Bi3La4 (space group I-43d) | PBEsol, harmonic, at constant volume | vibrational heat capacity at 298 K from PBEsol harmonic phonon calculations 172.2 J/(mol K)